r2SCAN+rVV10 with HSE06 band edges run on P-3m1 MgCl2(0001)/R-3m GeSb2Te4(0001) finished: hole barrier from MgCl2 into GeSb2Te4 = -4.38 eV, electron barrier from GeSb2Te4 into MgCl2 = 2.39 eV
r2SCAN+rVV10 run on Sr5P8 [C2/m] finished: shortest P–P bond length = 2.17 Å, shortest Sr–P distance = 3.00 Å
r2SCAN meta-GGA run on La3Ga4Al7 [C2/m] finished: reflectance at a wavelength of 450 nm = 63 %, reflectance at a wavelength of 550 nm = 62 %, reflectance at a wavelength of 633 nm = 64 %, reflectance at a wavelength of 650 nm = 64 %
r2SCAN meta-GGA run on Lu2Os2Si2C [C2/m] finished: Lu 5d PDOS at EF (states/eV/Lu atom) = 0.34, Lu 4f PDOS at EF (states/eV/Lu atom) = 0.002, Os 5d PDOS at EF (states/eV/Os atom) = 0.32, Si 3p PDOS at EF (states/eV/Si atom) = 0.16, C 2p PDOS at EF (states/eV/C atom) = 0.066
r2SCAN meta-GGA run on TaIr5Ga2 [I4/mmm] finished: heat of formation = -0.53 eV per atom
HSE06 hybrid DFT run on Zn2OCl2 [Fddd] finished: calculated VBM–CBM gap = 3.97 eV
r2SCAN meta-GGA run on zircon-type DyAsO4 finished: elongation of the Wulff polyhedron = 1.72, flatness of the crystal's equilibrium form = 1, dominant facet family's share of the equilibrium crystal shape (ECS) area = 63 %, average surface energy of the equilibrium crystal shape = 0.87 J m⁻², formation energy of a 5-nanometer particle = -2.524 eV per atom, ECS sphericity = 0.843
HSE06 hybrid DFT run on CaGeN [P4/nmm] finished: calculated VBM–CBM gap = 0.00 eV
HSE06 hybrid DFT run on K2MgSn [P2_1/m] finished: calculated smallest direct gap = 0.30 eV, calculated band gap including spin-orbit coupling = 0.24 eV
r2SCAN+rVV10 run on La4AuSeS2 [P2/m] finished: heat of formation = -1.97 eV per atom
HSE06 hybrid DFT run on SrCoN [Cmcm] finished: average altermagnetic spin splitting (HSE06) = 0.020 eV
r2SCAN+U+rVV10 run on NiAu2F8 [C2] finished: hole effective mass along [001] = 3.9 m0, hole effective mass along [010] = 18 m0, effective mass of holes normal to the (100) plane = 46 m0